Computed values

Crystal, Symmetry, Theory, Debye mean of the sound speeds [km/s], Highest sound speed in any direction [km/s], Lowest sound speed in any direction [km/s], Acoustic impedance of a polycrystal [MRayl], Least lattice thermal conductivity at 300 K by Cahill's model [W/(m K)]
beta-Sr2SiO4, -, r²SCAN, 3.67, 6.61, 2.75, 26.8, 1.04
CaHgO2, R-3m, r²SCAN, 1.50, 6.35, 0.63, 25.6, 0.56